crystal	space group	theory	result
Sr2CaWO6	C2/m	HSE06	cell volume V 277.4 Å³; number of atoms in the cell 20; volume per atom 13.87 Å³
CsLi2Cl3	P-4m2	LDA	conventional cell volume (Z = 1) 138.7 Å³
cesium hexachloroselenate (Cs2SeCl6)	Fm-3m	r²SCAN+rVV10	volume of the conventional unit cell 1061 Å³; number of formula units Z 4
MnCoAlSi	F-43m	r2SCAN	conventional cell volume 174.1 Å³; number of atoms in the cell 16
CaAgInSi2	I-4m2	rev-vdW-DF2	unit-cell volume 209.3 Å³; number of formula units Z 2
Sn2GePb5	Pmm2	PBEsol	unit-cell volume (8 atoms) 293.7 Å³
TiSi3O8	R3m	PBE	cell volume (hexagonal axes) 685.5 Å³; number of formula units Z 3; volume per atom 19.04 Å³
CoPd	Pm-3m	PBEsol	cell volume (2 atoms) 25.83 Å³; volume per atom 12.92 Å³
niobium trisulfide-HP	-	r²SCAN+rVV10	unit-cell volume (24 atoms) 452.6 Å³
InAl3N3P	Amm2	LDA	conventional cell volume (Z = 2) 214.3 Å³
ScW5	Cmmm	HSE03+SOC	cell volume (12 atoms) 196.9 Å³
Pt4GaAl3	R3	r2SCAN	volume of the conventional unit cell (hexagonal axes) 350.4 Å³; number of formula units Z 3
EuAlGe	P-6m2	r2SCAN	unit cell volume 70.43 Å³; number of atoms in the cell 3
Zr2CuAs4	P-4m2	LDA	cell volume 123.3 Å³; number of atoms in the cell 7
PbGe5	P2_1/m	PET-OMat-S (machine-learned potential)	unit cell volume 323.7 Å³; number of formula units Z 2; volume per atom 26.97 Å³
C6H7IO3	P1	r²SCAN+D3(BJ)	unit cell volume (17 atoms) 183.5 Å³; volume per atom 10.79 Å³
Rh3IrPt4	I4/mmm	r2SCAN	volume of the unit cell 232.8 Å³; number of formula units Z 2; volume per atom 14.55 Å³
Ca2TaN3	C2/c	HSE06	cell volume V (Z = 4) 367.1 Å³; volume per atom 15.30 Å³
GePN3	Cc	r2SCAN	conventional cell volume 239.8 Å³; number of atoms in the cell 20
La2CrO4	I4/mmm	SevenNet-l3i5 (machine-learned potential)	cell volume V (14 atoms) 203.0 Å³
MgSiP2	Pna21	r2SCAN	unit cell volume 334.7 Å³; number of formula units Z 4
MgTaAu2	I4/mmm	vdW-DF-cx	unit-cell volume 139.4 Å³; number of atoms in the cell 8; volume per atom 17.43 Å³
AgGa2AsTe2	I-4m2	PBEsol	volume of the unit cell 328.1 Å³; number of formula units Z 2
NH4YbCl3	R3	r2SCAN	volume of the unit cell (hexagonal axes) 464.4 Å³; number of formula units Z 3